DFT results

According to PET-OMAD-S (machine-learned potential), monoclinic Cu2ZnGeTe3S in Cm has a lowest optical-branch frequency at the BZ center (negative for an imaginary mode) of 54.59 cm-1.
According to DFT (r2SCAN), K2ScSbTe3S in Pm has a lowest optical-branch frequency at the BZ center (negative for an imaginary mode) of 49.42 cm-1, a mean high-frequency relative permittivity of 8.318 and a polarization-averaged long-wavelength refractive index of 2.884.
According to DFT-PBEsol, tetragonal BaAgGe3 in I4mm has a lowest optical-branch frequency at the BZ center (negative for an imaginary mode) of 80.84 cm-1, a phonon resistivity ρ_ph perpendicular to c at room temperature of 11.68 μΩ cm, a phonon-limited electrical resistivity ρ_c at room temperature of 81.64 μΩ cm, an electron-phonon mass enhancement parameter λ of 0.326 and an electron MFP at room temperature of 12.64 nm.
At the DFT-PBEsol level, Pt2Mo-type MoNi2 in Immm shows a lowest optical-branch frequency at the BZ center (negative for an imaginary mode) of 160.6 cm-1.
According to CHGNet 0.3.0 (machine-learned potential), tetragonal Pd8TeS in P-4 ((001) biaxial strain, ε_∥ = -2.4%, ε_⊥ = 0) has a lowest optical-branch frequency at the BZ center (negative for an imaginary mode) of 41.59 cm-1.
According to HSE03, monoclinic RbKO6 in C2/m has a lowest optical-branch frequency at the BZ center (negative for an imaginary mode) of -75.06 cm-1.
According to DFT (r2SCAN), rhombohedral Ta2Co3Cu in R-3m (strained +4.5% in shear between [0001] and [1-100]) has a lowest optical-branch frequency at the BZ center (negative for an imaginary mode) of -76.57 cm-1.
According to DFT-PBEsol, tetragonal BaCuGa3 in I4mm has a lowest optical-branch frequency at the BZ center (negative for an imaginary mode) of 81.59 cm-1.